| crystal | symmetry | case | method | remark | result |
|---|---|---|---|---|---|
| Rb2TcO4 | Pnma | - | DFT (r2SCAN) | - | V/N 20.1 Å^3/atom |
| Mg$_{2}$TiRh$_{5}$B$_{2}$ | P4/mbm, no. 127 | - | DFT (r2SCAN) | - | elastic stiffness constant C$_{11}$ 309 GPa; elastic stiffness constant C$_{12}$ 153 GPa; elastic stiffness constant C$_{13}$ 121 GPa; elastic stiffness constant C$_{33}$ 405 GPa; elastic stiffness constant C$_{44}$ 90.4 GPa; elastic stiffness constant C$_{66}$ 94.5 GPa |
| Sr2Hf3O8 | C2/m | Hf on Sr's site | hybrid DFT (HSE06) | further charges may be stable | ε(2+/0) − E$_{v}$ 5.21 eV; E$_{c}$ − ε(2+/0) 0.74 eV; ε(0/-) − E$_{v}$ 5.33 eV; E$_{c}$ − ε(0/-) 0.62 eV; ε(-/2-) − E$_{v}$ 5.68 eV; E$_{c}$ − ε(-/2-) 0.28 eV |
| RbZnFe$_{2}$Br$_{8}$ | C2/m, no. 12 | - | r²SCAN+U+rVV10 | - | net magnetization 0.75 μ_B/atom |
| TbIr3B2 | P6/mmm | - | DFT (r2SCAN) | - | quadrupole asymmetry parameter for boron 0.00 |
| Ga0.489In0.511Sb | F-43m | random alloy | r²SCAN+rVV10 | - | ΔE$_{f}$ -0.19 eV atom⁻¹ |
| ZnAlGeN$_{3}$ | C222$_{1}$, no. 20 | - | hybrid DFT (HSE06) | - | computed bandgap energy 3.66 eV |
| MnTiN$_{2}$ | Pnma, no. 62 | - | DFT (r2SCAN) | - | V/N 11.1 Å^3/atom |
| full-Heusler VRu$_{2}$Si | - | pressurized to 10 GPa | DFT (r2SCAN) | not the ground state | computed bandgap energy 0.00 eV |
| Mn2CoB2 | Cmmm | - | DFT (r2SCAN) | - | ⟨V$_{Bader}$⟩(Mn) 9.2 Å^3; ⟨V$_{Bader}$⟩(Co) 11.8 Å^3; ⟨V$_{Bader}$⟩(B) 7.8 Å^3 |
| BaS3 | P-421m | element: Ba | r²SCAN, harmonic | - | r2SCAN frequency of the lowest optical mode at Γ (negative values denote imaginary frequencies) 69 cm^-1; ω$_{max}$(Γ) (r2SCAN, no LO-TO splitting) 467 cm^-1; ω$_{min}$ at cell-doubling q-points (r2SCAN, negative if imaginary) 38 cm^-1; r2SCAN imaginary soft-mode frequency (most negative value, 0 if none) 0 cm^-1; highest lattice vibrational frequency from the r2SCAN meta-GGA 473 cm^-1; phonon DOS centroid (r2SCAN) 189 cm^-1 |
| Rb$_{3}$AcF$_{7}$ | Cm, no. 8 | - | hybrid DFT (HSE06) | - | largest absolute integrated magnetization in any F atomic sphere 0.24 μB |
| zeta′-Au$_{5}$Sn | - | pressurized to 10 GPa | DFT (PBEsol) | without LO-TO splitting | highest optical phonon frequency at Γ 166 cm^-1 |
| Zr2ReTe6 | C2/m | - | rev-vdW-DF2 | - | ΔE$_{f}$ -0.49 eV atom⁻¹ |
| RbH$_{3}$Cl$_{4}$ | R$\bar{3}$c, no. 167 | - | DFT (r2SCAN) | - | conduction-band effective mass 0.47 m₀ |
| Sr$_{3}$BN$_{3}$ | P4/mmm, no. 123 | conduction electrons | r²SCAN+SOC | The undoped crystal's own electrons and holes change the coefficient by 10 μV/K or more up to 10¹⁸ per cm³ at 900 K, and the second set's often at heavier doping and lower temperature too. Those values hang on the gap, and on giving electrons and holes the same relaxation time. r2SCAN usually makes a gap too narrow. HSE06 gives these bands a gap of 1.30 eV | thermopower S with 1e+18 carriers/cm³ at 900 K -440 uV/K; thermopower S with 1e+19 carriers/cm³ at 900 K -314 uV/K; thermopower S with 1e+20 carriers/cm³ at 900 K -144 uV/K |
| Ta$_{4}$FeCu | P4/mcc, no. 124 | - | DFT (r2SCAN) | - | electric field gradient (EFG) V$_{zz}$ at tantalum nuclei 9.34 ×10²¹ V/m²; quadrupole asymmetry parameter for tantalum 0.77; absolute value of the nuclear quadrupole coupling constant of tantalum 716 MHz; frequency of the uppermost Ta NQR line 144 MHz; electric field gradient (EFG) V$_{zz}$ at iron nuclei 0.81 ×10²¹ V/m²; quadrupole asymmetry parameter for iron 0.00 |
| LaRhSi | P4/nmm | - | DFT (r2SCAN) | - | volume-normalised absorption cross-section of a small spherical particle in water over 400–700 nm 14 μm²/μm³; volume-normalised absorption cross-section of a small spherical particle in water over 700–1350 nm 4.8 μm²/μm³ |
| amorphous HfO$_{2}$-Ta$_{2}$O$_{5}$-Al$_{2}$O$_{3}$-ZrO$_{2}$ (molar ratio 47.1:19:11.8:22.2) | - | - | r²SCAN+rVV10 | a learned potential made the glass | harmonic c$_{V}$ at 100 K 0.130 J/(g K); harmonic c$_{V}$ at 150 K 0.199 J/(g K); harmonic c$_{V}$ at 200 K 0.254 J/(g K); harmonic c$_{V}$ at 250 K 0.296 J/(g K); harmonic c$_{V}$ at 300 K 0.328 J/(g K); harmonic c$_{V}$ at 400 K 0.370 J/(g K) |
| Au2InGeTe4 | I-4 | - | r²SCAN+rVV10 | - | interband contribution to ε$_{2}$ at 0.5 eV 0.77; interband contribution to ε$_{2}$ at 0.75 eV 4.4; interband contribution to ε$_{2}$ at 1 eV 13; interband contribution to ε$_{2}$ at 1.25 eV 7.0; interband contribution to ε$_{2}$ at 1.5 eV 5.5; interband contribution to ε$_{2}$ at 2 eV 12 |
| CsBi$_{2}$Br$_{7}$ | P$\bar{1}$, no. 2 | (001) facet, Br termination above Br and Bi, from the bulk band edges | r²SCAN+rVV10 | - | VBM depth below vacuum 7.28 eV |
| Mg$_{4}$ZnS$_{2}$Se$_{3}$ | Imm2, no. 44 | -1.5% (001) biaxial strain | r²SCAN+D4 | - | E$_{strained}$ − E$_{unstrained}$ 1.928 meV/atom; average in-plane stress (tensile positive) -0.879 GPa |
| Tl$_{2}$ReCl$_{5}$F | I4mm, no. 107 | - | r²SCAN+rVV10 | - | Neel temperature 13 K; magnetic ordering temperature in the mean-field approximation 33 K; Curie–Weiss temperature -78 K; magnon bandwidth 9.6 meV; maximum magnon velocity 7.1 km/s |
| interface between Rh(001) and β-YF3-type YF$_{3}$(001) | - | - | r²SCAN+rVV10 with HSE06 band edges | - | n-SBH 4.84 eV |